Calculated properties

Rb2FCl in Pma2 was studied in PET-MAD-S 1.6 (machine-learned potential), where its cell volume equals 251.1 Å³ and its number of formula units Z equals 2.

Within r2SCAN, Li12PtPa3Se16 (lithium platinum protactinium selenide) in C2, no. 5 is found to have a conventional cell volume (64 atoms) of 1386 Å³.

Within r2SCAN, Sr2PdPt3In4 in P-4m2 is found to have a cell volume of 234.4 Å³ and a number of formula units Z of 1.

Within r2SCAN, intermetallic Co2Pd3 in P4132, no. 213 is found to have a unit cell volume of 270.6 Å³ and a number of atoms in the cell of 20.